DFT results

Compound	Space group	System	Method	Remark	Result
Na2Ba2UO2S4	P-1	Ho substituting for Na	r2SCAN with HSE06 band edges	further charges may be stable	zero-phonon transition energy for electron capture by the q = +2 defect 1.47 eV; reorganisation energy λ for electron capture by a centre of charge +2 0.42 eV; free-to-bound emission peak (radiative electron capture, initial q = +2) 1.05 eV
oxygen at an interfacial interstitial position in the TiSi(001)/Si(111) contact	-	1.95 × 10¹⁴ atoms per square centimeter	DFT-HSE06	the contact is strongly strained; this method puts another site lower; an idealized interface; the same calculation in r2SCAN failed its lab check	energy of an interstitial in Si away from the interface, relative to the main interface site -0.04 eV; energy of an interstitial at the interface relative to the main interface site -0.11 eV; E(interstitial in TiSi bulk) − E(main interface site) 0.67 eV
TaNbO₅	Cc	-	DFT-r2SCAN	-	single-crystal elastic constant C44 34.2 GPa; single-crystal elastic constant C55 50.7 GPa; single-crystal elastic constant C66 52.5 GPa; single-crystal elastic constant C15 37.3 GPa; single-crystal elastic constant C25 26.5 GPa; single-crystal elastic constant C35 34.8 GPa
LuCu₄Ga	Cmmm	-	DFT-r2SCAN	-	theoretical density 9.480 g/cm³; avg. NN distance r_NN 2.545 Å; length of lattice vector a 4.970 Å; b 8.594 Å; c lattice constant 4.092 Å; mean distance between the lutetium site and the 18 closest atoms 3.100 Å